| crystal | space group | method | result | measured |
|---|---|---|---|---|
| Pb₂O₃ | No. 148 | r2SCAN meta-GGA | energy above hull 30 meV/atom; cohesive energy 3.91 eV/atom; density 8.61 g/cm³; formation energy with spin-orbit coupling -0.972 eV/atom | Pb2O3 (P21/c): density = 10.05 g/cm³ (298 K), formation enthalpy = -491.7 kJ/mol (298 K) |
| ordered Ba₀.₅Sr₀.₅HCl | No. 99 | r2SCAN meta-GGA | energy above hull 13 meV/atom; cohesive energy 3.68 eV/atom; density 3.83 g/cm³ | - |
| PuF₃ | No. 194 | r2SCAN meta-GGA | energy above hull 15 meV/atom; cohesive energy 5.65 eV/atom; density 9.57 g/cm³; formation energy with spin-orbit coupling -4.141 eV/atom | density = 9.488 g/cm³; PuF3 (P-3c1): formation enthalpy = -371 kcal/mol (298 K) |
| Li2Cr5(PO4)4 | P-1 | r2SCAN+U | energy above hull 63 meV/atom; density 3.35 g/cm³ | - |
| Ra₃V₂Se₈ | No. 166 | r2SCAN+rVV10 | energy above hull 4 meV/atom; cohesive energy 4.30 eV/atom; density 5.90 g/cm³; formation energy with spin-orbit coupling -1.488 eV/atom | - |
| NaMn₂AcF₈ | No. 82 | r2SCAN+U | energy above hull 71 meV/atom; density 4.91 g/cm³; formation energy with spin-orbit coupling -3.436 eV/atom | - |
| Li₄Ni₂(HPO₄)₃(PO₄) | No. 1 | r2SCAN+U | energy above hull 47 meV/atom; density 3.08 g/cm³ | - |
| AgTaTeO₆ | No. 163 | r2SCAN meta-GGA | energy above hull 36 meV/atom; cohesive energy 4.99 eV/atom; density 6.88 g/cm³; formation energy with spin-orbit coupling -1.627 eV/atom | - |
| V4O7F5 | P1 | r2SCAN+U | energy above hull 40 meV/atom; density 3.48 g/cm³ | - |
| Cs₂InPuCl₆ | No. 14 | r2SCAN+U | energy above hull 12 meV/atom; density 3.79 g/cm³ | - |
| FeRu₂(CO)₆Cl₆·2H₂O | No. 14 | r2SCAN+U+rVV10 | energy above hull 34 meV/atom; density 2.48 g/cm³ | - |
| ordered In₀.₅Al₀.₅Sb | No. 160 | r2SCAN+rVV10 | energy above hull 15 meV/atom; cohesive energy 3.20 eV/atom; density 5.03 g/cm³; formation energy with spin-orbit coupling -0.206 eV/atom | - |